1. VNi2Si2 [I4/mmm, tetragonal]: DFT (PBEsol) cell volume (10 atoms) 121.3 Å³, volume per atom 12.13 Å³
2. Ti2TaWAl8 [Pm, monoclinic]: PET-OMAD-S (machine-learned potential) volume of the conventional unit cell (Z = 1) 184.9 Å³, volume per atom 15.41 Å³
3. Sr3TiFe2O9 [P4/mmm, tetragonal]: PET-OMat-S (machine-learned potential) volume of the conventional unit cell 180.4 Å³, number of formula units Z 1
4. NbRh3 [Pm-3m]: MS0 cell volume 57.26 Å³, number of atoms in the cell 4
5. ordered GaAs0.875P0.125 [F-43m, cubic]: DFT (r2SCAN) volume of the conventional unit cell (64 atoms) 1435 Å³
6. BrCl [Cmcm, orthorhombic]: rev-vdW-DF2 unit-cell volume 226.3 Å³, number of formula units Z 4
7. MnFe3Ni12 [P4/mmm, tetragonal]: MEAM (force field) unit-cell volume 179.9 Å³, number of formula units Z 1
8. ordered SnS1.5Te0.5 [Pm, monoclinic]: rev-vdW-DF2 cell volume 158.6 Å³, number of atoms in the cell 6
9. CaMnF6 [R-3, rhombohedral]: r²SCAN+U unit-cell volume (hexagonal axes) 331.7 Å³, number of atoms in the cell 24
10. NbMoN2 [P-3m1, trigonal]: DFT (r2SCAN) unit cell volume 41.60 Å³, number of atoms in the cell 4
11. BaSrCo3O5 [Amm2]: DFT (r2SCAN) (remark: doubtful: it relaxed to a cell whose proportions differ from the given one's by over 8%) unit cell volume 282.9 Å³, number of atoms in the cell 20
12. Na2AgAlAs2 [Ibam]: DFT (r2SCAN) unit cell volume 507.1 Å³, number of atoms in the cell 24, volume per atom 21.13 Å³